* Mn2FeIr2CoAl2 (P-4m2): vdW-DF-cx calculated band gap E_g 0.00 eV
* Ag8Se2S (Cm): r2SCAN shifted to the HSE06 gap RI (long-wavelength limit) 4.42, optical dielectric constant 19.6, index of refraction at 589 nm 3.72, birefringence in the long-wavelength limit 0.700, birefringence at 589 nm 0.424, lowest photon energy with direct absorption coefficient α_dir ≥ 1 μm⁻¹ 0.67 eV
* bismuth tetratitanate (C2/c), hole trapped by its own lattice distortion: r²SCAN stabilisation energy of the self-trapped state 0.21 eV, level position above the VBM 0.83 eV, lattice deformation energy 0.62 eV
* Fe3Sn (Pm-3m), double counting: fixed, bands: r2scan, kelvin: 600: r2SCAN+DMFT at 600 K with a fixed double counting smaller of the magnetic-ion shares of the valence and conduction band edge states in DMFT, taken as 0 when no gap exists or a wide band sets it 0.00 %, site-averaged persistent magnetic moment μ_Fe in DMFT 1.91 μB
* CoPSb (P21/c): HSE calculated smallest direct gap 0.91 eV, calculated band gap with SOC 0.28 eV, calculated smallest direct gap including spin–orbit coupling (SOC) 0.92 eV
* Ag4AlCu3 (I4/mmm), under uniaxial strain of +2.4% in the [001] direction: r²SCAN atomic volume 14.9 Å³/atom
* As3La8PS4 (R-3m): r2SCAN+rVV10 mean La Bader volume 22.7 Å3, mean As Bader volume 33.8 Å3, mean P Bader volume 32.2 Å3, mean S Bader volume 29.6 Å3
* C16H14 (P21): r2SCAN+rVV10 E(VB) − E(VB−1) 0.00 eV
* CuGeTi (Pnma): r2SCAN+rVV10 volumetric mass density 7.16 g/cm3, ΔE vs. competing phases 22 meV/atom, cohesion energy 4.85 eV per atom, electronic density of states at the Fermi level N(E_F) 0.59 per eV per atom
* TmPd2Si2 (I4/mmm): r²SCAN frequency-pressure slope of the highest phonon mode 7.7 cm-1/GPa, mode gamma of the highest-energy phonon 2.34, minimum mode Grüneisen parameter γ_min (ω ≥ 50 cm-1) 1.5, bulk modulus B 143 GPa
* Ga3I8SrTl3 (R-3m): r2SCAN+rVV10 number of electrons in occupied 6s states per Tl atom 2.0, normalized first moment of the occupied Tl 6s projected density of states about the VBM -4.72 eV, number of electrons in occupied 6p states per Tl atom 1.0, number of electrons in occupied 4s states per Ga atom 2.0, normalized first moment of the occupied Ga 4s projected density of states about the VBM -3.72 eV, number of electrons in occupied 4p states per Ga atom 1.1
* Ba3Mo2O9 (R-3c), free holes: r2SCAN with spin–orbit coupling (remark: The holes are so heavy that they may hop rather than move in bands, which the calculation assumes) thermopower S with 1e+18 carriers/cm³ at 600 K 762 μV/K, thermopower S with 1e+19 carriers/cm³ at 600 K 563 μV/K, thermopower S with 1e+20 carriers/cm³ at 600 K 365 μV/K, thermopower S with 1e+21 carriers/cm³ at 600 K 168 μV/K